NiCoZr₄Ge₂Si₂ (#8) by hybrid DFT (HSE06) → unit cell volume (20 atoms) 323.8 Å³
Sc2B (Pnma) by DFT (r2SCAN) → unit cell volume 226.8 Å³, number of formula units Z 4
NbRuPtCu intermetallic (#99) by DFT-PBEsol → unit cell volume 57.68 Å³, number of formula units Z 1
SiSn (#115) by AM05 → unit cell volume 215.7 Å³, number of formula units Z 4, volume per atom 26.97 Å³
gallium aluminum nitride (GaAlN₂) (#10) by PET-MAD-S 1.6 (machine-learned potential) → unit cell volume 105.4 Å³, number of atoms in the cell 12
Ag₂Cu₄Al intermetallic (#44) by DFT-PBEsol → unit cell volume (Z = 2) 187.1 Å³
calcium disulfide (#15) by PET-OMat-S (machine-learned potential) → unit cell volume 273.2 Å³, number of formula units Z 4, volume per atom 22.77 Å³
lead titanium nitride (PbTi₁₃N₁₃) (#129) by DFT (r2SCAN) → unit cell volume 576.2 Å³, number of formula units Z 2